First-principles data

| Compound | Space group | Theory | Result |
|---|---|---|---|
| two-layer pseudowollastonite (calcium metasilicate) | C2/c | r²SCAN+rVV10 | unit-cell volume (60 atoms) 782.4 Å³ |
| Pt₃Ni₃Cd₂ | Pmmm | HSE06 | cell volume V 120.8 Å³; number of atoms in the cell 8 |
| Pt5Rh2Al7 | Cmmm | r²SCAN | unit cell volume 393.0 Å³; number of atoms in the cell 28 |
| BaSb2O6 | P-31m | MACE-MPA-0 (machine-learned potential) | unit-cell volume 148.0 Å³; number of atoms in the cell 9; volume per atom 16.44 Å³ |
| zinc-blende cadmium oxide | - | MACE-MPA-0 (machine-learned potential) | unit-cell volume (Z = 4) 136.6 Å³ |
| orthorhombic tridymite (SiO2) | C2221 | SCAN+rVV10 | volume of the conventional unit cell (Z = 8) 344.7 Å³ |
| Ag₆CdGa | P4/mmm | r²SCAN+SOC | volume of the unit cell (Z = 1) 139.3 Å³; volume per atom 17.41 Å³ |
| InAsS | P2₁/m | r²SCAN | unit cell volume 132.7 Å³; number of formula units Z 2 |
| Co₂Pd₂Ni₃ | Cm | EAM (force field) | unit cell volume 171.9 Å³; number of atoms in the cell 14; volume per atom 12.28 Å³ |
| Na₂Al₂OSe₃ | C2 | r²SCAN | cell volume (Z = 2) 352.4 Å³; volume per atom 22.02 Å³ |
| Cu2CSe3 | Imma | r²SCAN+rVV10 | volume of the unit cell 458.2 Å³; number of formula units Z 4 |
| BaIr2O6 | P-31m | r²SCAN | unit cell volume (Z = 1) 135.7 Å³ |
| cubic Ca2Sn | Fm-3m | PBEsol | conventional cell volume 416.9 Å³; number of formula units Z 4 |
| C₄O₂Se₄ | P2₁/c | r²SCAN+D3(BJ) | volume of the conventional unit cell 379.9 Å³; number of formula units Z 2 |
| CsK2AsO4 | I-42m | MACE-MPA-0 (machine-learned potential) | cell volume V 341.7 Å³; number of atoms in the cell 16; volume per atom 21.36 Å³ |
| LaIrSiO | P4/nmm | r²SCAN | cell volume V (8 atoms) 132.2 Å³ |
| LaNiSb | P6₃/mmc | optB88-vdW | volume of the unit cell (Z = 2) 143.3 Å³ |
| Zr₂TiAg₃ | P4/mmm | PBEsol | volume of the unit cell (6 atoms) 108.4 Å³ |
| cubic BAs | F-43m | PBE | unit-cell volume (Z = 4) 111.9 Å³; volume per atom 13.99 Å³ |
| Pd₅Hg | C2/m | HSE06 | cell volume (Z = 2) 189.1 Å³ |
| Ba3SnO5 | I4/mcm | PBEsol | conventional cell volume (36 atoms) 645.5 Å³ |
| Sc3Ru2Cu | P4/mmm | SevenNet-0 (machine-learned potential) | volume of the conventional unit cell 101.6 Å³; number of atoms in the cell 6 |
| Na4Sn2Se3STe2 | P1 | r²SCAN0 | unit-cell volume (12 atoms) 403.2 Å³ |
| Lu₃TaO₄N₂ | P2₁/c | HSE06 | unit cell volume 251.4 Å³; number of atoms in the cell 20 |